Computed values

r2SCAN run on tetragonal strontium titanium tantalum oxide Sr4TiTa3O12 (P4/mmm), wavelength: 633, thickness: 10 finished: a* (CIE 1976 L*a*b*) = 67, CIE b* = 32, metric chroma (C*) = 74, solar absorptance of a flat surface = 42 %, luminous transmittance in daylight (10 nm film) = 96 %, hyperbolic bandwidth = 0.00 eV